DFT results

- Al2Ga3N3O3 [Pmm2]: DFT-LDA unit cell volume (11 atoms) 128.1 Å³, volume per atom 11.64 Å³
- In2Si2O7 [C2/m]: DFT-LDA unit cell volume 258.3 Å³, number of formula units Z 2
- C16H30Si2 [P-1]: HSE06+D3(BJ) unit cell volume 443.1 Å³, number of formula units Z 1
- YMoAlC [C2/m]: r2SCAN meta-GGA unit cell volume (Z = 4) 259.7 Å³, volume per atom 16.23 Å³
- Nb3Mo2Ru [Cmmm]: r2SCAN meta-GGA unit cell volume (24 atoms) 393.4 Å³
- CaF2-type nickel disilicide: r2SCAN meta-GGA unit cell volume (12 atoms) 156.4 Å³, volume per atom 13.03 Å³
- Tl4BiO2F3 [P4/nmm]: DFT-LDA unit cell volume (Z = 2) 396.2 Å³
- C12H14N6O [Cc]: r2SCAN+rVV10 unit cell volume (132 atoms) 1233 Å³
- MgPb5Cu4In4 [C2/m]: DFT (PBEsol) unit cell volume 629.7 Å³, number of formula units Z 2
- B2 PdIn: DFT (PBEsol) unit cell volume (Z = 1) 34.11 Å³, volume per atom 17.06 Å³
- VRh5 [Amm2]: DFT (PBEsol) unit cell volume 160.1 Å³, number of formula units Z 2
- NaVCl4 [C2/c]: r2SCAN+U+rVV10 unit cell volume 570.5 Å³, number of formula units Z 4, volume per atom 23.77 Å³
- AlIn2GaAs2Bi2 [Pmm2]: PET-MAD-S 1.6 (machine-learned potential) unit cell volume 240.6 Å³, number of formula units Z 1
- SrAl2HfO6 [P4/mmm]: DFT (PBEsol) unit cell volume (Z = 1) 99.97 Å³
- LaCu3Rh4O12 [Im-3]: r2SCAN meta-GGA unit cell volume (40 atoms) 413.2 Å³
- VZrTi2N2 [Amm2]: r2SCAN meta-GGA unit cell volume 152.8 Å³, number of atoms in the cell 12